- HgCd4Te5 (No. 160): r²SCAN+rVV10 unit cell volume (hexagonal axes) 1039 Å³, number of formula units Z 3
- Sn3PtS6Se2 (No. 156): rev-vdW-DF2 unit cell volume (Z = 1) 274.5 Å³, volume per atom 22.87 Å³
- Zr4GaSiC2 (No. 187): r2SCAN meta-GGA unit cell volume 132.9 Å³, number of atoms in the cell 8
- TaNbMo2 (No. 123): r2SCAN meta-GGA unit cell volume 66.60 Å³, number of atoms in the cell 4
- Pd3In8Ga (No. 221): r2SCAN meta-GGA unit cell volume (Z = 1) 267.7 Å³, volume per atom 22.31 Å³
- La7Ti8Sb8O45(BO3) (No. 143): HSE06 hybrid DFT unit cell volume (Z = 1) 975.6 Å³
- Ba3Pt2Zn2As4 (No. 164): r²SCAN+rVV10 unit cell volume 273.2 Å³, number of atoms in the cell 11
- PbMgFeH6 (No. 216): SevenNet-0 (machine-learned potential) unit cell volume 321.0 Å³, number of formula units Z 4
- WZ InP: TPSS unit cell volume 105.1 Å³, number of atoms in the cell 4, volume per atom 26.27 Å³
- BaSeF (No. 64): r²SCAN+rVV10 unit cell volume (Z = 8) 604.1 Å³
- CsCd4Bi3 (No. 123): r²SCAN+SOC unit cell volume 276.5 Å³, number of formula units Z 1, volume per atom 34.56 Å³
- CoRhAs2 (No. 31): DFT (PBEsol) unit cell volume 113.5 Å³, number of formula units Z 2
- CsCl-type CsBr: HSE06 hybrid DFT unit cell volume (Z = 1) 82.72 Å³
- Mg2TiAu3 (P4/mmm): r2SCAN meta-GGA unit cell volume (Z = 1) 104.0 Å³, volume per atom 17.33 Å³
- Sr2ZnGa2 (No. 12): DFT (PBEsol) unit cell volume 507.1 Å³, number of atoms in the cell 20
- BaAgBiS3 (P21/m): DFT (PBEsol) unit cell volume (Z = 2) 304.2 Å³
- cubic CoO (No. 225): r²SCANh unit cell volume 75.92 Å³, number of atoms in the cell 8, volume per atom 9.490 Å³
- Pm5Si3 (No. 140): r2SCAN meta-GGA unit cell volume (Z = 4) 833.0 Å³
- Be5Si2N6 (No. 21): HSE06 hybrid DFT unit cell volume (Z = 2) 195.3 Å³
- beta-NaFeO2-type LiInS2: r2SCAN meta-GGA unit cell volume 366.2 Å³, number of formula units Z 4
- anti-CdI2-type Ti2O (P-3m1): CHGNet 0.3.0 (machine-learned potential) unit cell volume 37.47 Å³, number of atoms in the cell 3
- SrCaAuIn7 (P4mm): r2SCAN meta-GGA unit cell volume (Z = 1) 270.4 Å³
- CaCoF6 (No. 225): r²SCAN+U unit cell volume (Z = 4) 518.7 Å³
- ScCu2 (No. 141): DFT (PBE) unit cell volume (24 atoms) 371.5 Å³